C12H14BrNO2 (P21) | r2SCAN+rVV10 | ΔE(VB1–VB2): 0.07 eV
ZnAt2 (P42/nmc) | r2SCAN+rVV10 | ΔE(VB1–VB2): 0.00 eV
CsZnPS4 (P21/m) | r2SCAN+rVV10 | ΔE(VB1–VB2): 0.39 eV
monoclinic NaSrVO4 (#14) | DFT (r2SCAN) | ΔE(VB1–VB2): 0.03 eV